First-principles data

| Formula | Symmetry | Theory | Result |
|---|---|---|---|
| InFe₆Si | No. 166 | PBEsol | unit cell volume (hexagonal axes, 24 atoms) 283.0 Å³ |
| C16H22Br6F2As2Sn | P-1 | rVV10 | unit cell volume (49 atoms) 662.8 Å³ |
| SnIn₃Pd₂ | No. 224 | r2SCAN | volume of the unit cell (12 atoms) 262.8 Å³; volume per atom 21.90 Å³ |
| Sn2SiGe5 | Cm | HSE06 | cell volume V 404.8 Å³; number of formula units Z 2 |
| GaNaSiO₄ | No. 82 | LDA | volume of the unit cell 178.6 Å³; number of formula units Z 2 |
| RbSbTeO₆ | No. 74 | PBE | cell volume V (36 atoms) 549.7 Å³ |
| Tb2Ni6Ge5 | I4/mmm | PBE | conventional cell volume (26 atoms) 405.9 Å³ |
| Ba2LaTaO6 | P21/c | MACE-MPA-0 (machine-learned potential) | volume of the conventional unit cell (20 atoms) 332.2 Å³ |